DFT results

Task: estimate the DFT-r2SCAN result for orthorhombic La-Ir-Ga compound La$_2$IrGa$_3$ (Fmmm, #69).
Answer: wavelength (dip in reflectance) 550 nm and reflectance (dip in reflectance) 40 %

Task: estimate the DFT-r2SCAN result for TiTa8W2 (C2/m).
Answer: nearest neighbours (Ta–W) 2.73 Å and nearest neighbours (Ti–Ta) 2.80 Å

Q: What does DFT-r2SCAN give for monoclinic zinc tin tantalum oxide Zn$_2$SnTa$_2$O$_8$ (C2/c, #15)?
A: The electron density of states mass is 7.4 m_e, the effective density of conduction states at 300 K is 5.1e+20 per cm³, the distance to the next conduction band is 0.01 eV, the hole mass is 5.4 m_e, the hole density of states mass is 7.2 m_e and the effective density of valence states at 300 K is 4.9e+20 per cm³.

Task: estimate the r2SCAN with HSE06 band edges result for a La atom occupying a Sr lattice site ($\mathrm{La_{Sr}}$) in monoclinic N$_{10}$Si$_7$Sr (Pc, #7) (growth conditions most conducive to defect formation) (remark: further charges may be stable).
Answer: formation energy with Fermi level in mid gap 0.48 eV

Task: estimate the r2SCAN+rVV10 result for a-As$_{46}$Se$_{54}$ (remark: a learned potential made the glass; this method failed its lab check; its conductivities tend to be low).
Answer: Allen-Feldman thermal conductivity at 300 K 0.158 W/(m K) and thermal diffusivity at 300 K 0.116 mm²/s

Q: What does DFT-r2SCAN give for tetragonal potassium barium iridium oxide KBa$_2$IrO$_4$ (I4/mmm, #139)?
A: The mean electron effective mass is 9.40 m_e.

Task: estimate the DFT-r2SCAN result for orthorhombic La-Cu-Al compound LaCu$_6$Al$_5$ (Fddd, #70).
Answer: nearest neighbours (Cu–Al) 2.49 Å, nearest neighbours (Cu–Cu) 2.51 Å and nearest neighbours (La–Cu) 3.18 Å

Task: estimate the DFT-r2SCAN result for orthorhombic Cu-Au-Ga compound CuAu$_4$Ga (Cmmm, #65) (remark: elastically unstable).
Answer: elastic constant (C11) 188 GPa, elastic constant (C12) 146 GPa, elastic constant (C13) 97.5 GPa, elastic constant (C22) 153 GPa, elastic constant (C23) 146 GPa and elastic constant (C33) 188 GPa